DFT results

Within DFT-PBEsol, HgMoNiIr [I4/mmm] is found to have a conventional cell volume of 237.4 Å³ and a number of atoms in the cell of 16.
Within rev-vdW-DF2, orthorhombic Au₃Y [Pmmn, #59] is found to have a conventional cell volume of 157.9 Å³, a number of atoms in the cell of 8 and a volume per atom of 19.74 Å³.
monoclinic V₅MgO₁₂ [C2, #5] was studied in HSE12s, where its conventional cell volume equals 484.6 Å³ and its number of formula units Z equals 2.
orthorhombic AuCsTeO₅ [Cmcm, #63] was studied in DFT-r2SCAN, where its conventional cell volume equals 601.9 Å³ and its number of atoms in the cell equals 32.
Within PET-MAD-S 1.6 (machine-learned potential), hexagonal Ga₂InAg₃C₃ [P6̄2m, #189] is found to have a conventional cell volume of 145.1 Å³ and a number of formula units Z of 1.
orthorhombic CoWSi [Imma, #74] was studied in DFT-r2SCAN, where its conventional cell volume (Z = 4) equals 143.6 Å³.
monoclinic PbLiOI [C2/m, #12] was studied in MACE-MPA-0 (machine-learned potential), where its conventional cell volume equals 431.7 Å³ and its number of atoms in the cell equals 16.
cubic CoRbCs₂O₆ [Fm3̄m, #225] was studied in rev-vdW-DF2, where its conventional cell volume (Z = 4) equals 759.4 Å³.